With r2SCAN+rVV10, we obtain for FrAsCl6 (space group C2/c) a mean Bader charge on francium atoms of 0.90 e, a mean Bader charge on arsenic atoms of 1.86 e and a mean Bader charge on chlorine atoms of -0.46 e.

Calculations on Ni2CuIn (space group I4/mmm) with r2SCAN yield a mean Bader charge on nickel atoms of -0.21 e, a mean Bader charge on copper atoms of -0.05 e and a mean Bader charge on indium atoms of 0.47 e.